Calculated properties

Q: What does r2SCAN meta-GGA give for AgRuF7 in P21/c, No. 14?
A: The E_above_hull is 0.0 meV per atom, the cohesion energy is 3.46 eV atom⁻¹ and the crystal density is 4.40 g cm⁻³.

Q: What does r2SCAN+rVV10 give for C7H6AgF3N4O3S in P21, No. 4?
A: The E_above_hull is 297 meV per atom, the cohesion energy is 4.67 eV atom⁻¹ and the crystal density is 2.38 g cm⁻³.

Q: What does r2SCAN meta-GGA give for tetragonal potassium hexafluoroantimonate in P42/mcm, No. 132?
A: The E_above_hull is 0.0 meV per atom, the cohesion energy is 3.86 eV atom⁻¹, the crystal density is 3.44 g cm⁻³ and the formation energy with SOC is -2.767 eV atom⁻¹.
As measured, KSbF6 (cubic, Ia-3) has a density of 3.457 g/cm³.

Q: What does r2SCAN meta-GGA give for Fr2TlEuF6 in Fm-3m, No. 225?
A: The E_above_hull is 0.0 meV per atom, the crystal density is 6.51 g cm⁻³ and the formation energy with SOC is -3.097 eV atom⁻¹.

Q: What does r2SCAN+rVV10 give for AgPb5Cl12 in C2/m, No. 12?
A: The E_above_hull is 90 meV per atom, the cohesion energy is 3.14 eV atom⁻¹, the crystal density is 4.93 g cm⁻³ and the formation energy with SOC is -1.139 eV atom⁻¹.

Task: estimate the r2SCAN+U result for Ba2TbWO6 in C2/m, No. 12 (remark: 4f levels left out).
Answer: E_above_hull 0.0 meV per atom, crystal density 7.87 g cm⁻³ and total moment (4f moments not included) 0.00 μB per formula unit

Q: What does r2SCAN+rVV10 give for SrSn2O3 in Pcca, No. 54?
A: The E_above_hull is 139 meV per atom, the cohesion energy is 4.90 eV atom⁻¹, the crystal density is 4.60 g cm⁻³ and the formation energy with SOC is -1.993 eV atom⁻¹.

Task: estimate the r2SCAN+rVV10 result for TlPbBr2Cl in Cmcm, No. 63.
Answer: E_above_hull 19 meV per atom, cohesion energy 3.08 eV atom⁻¹, crystal density 6.18 g cm⁻³ and formation energy with SOC -1.037 eV atom⁻¹

Q: What does r2SCAN+U give for CrP2O7 in P-1, No. 2?
A: The E_above_hull is 76 meV per atom and the crystal density is 3.12 g cm⁻³.

Task: estimate the r2SCAN meta-GGA result for elpasolite Cs2NaSmF6 (remark: 4f levels left out).
Answer: E_above_hull 0.0 meV per atom and crystal density 4.84 g cm⁻³

Q: What does r2SCAN meta-GGA give for CsOH·2H2O in Pca21, No. 29?
A: The E_above_hull is 0.0 meV per atom, the cohesion energy is 3.55 eV atom⁻¹ and the crystal density is 3.07 g cm⁻³.

Q: What does r2SCAN+rVV10 give for C9H4S4 in C2/c, No. 15?
A: The E_above_hull is 206 meV per atom, the cohesion energy is 5.23 eV atom⁻¹ and the crystal density is 1.77 g cm⁻³.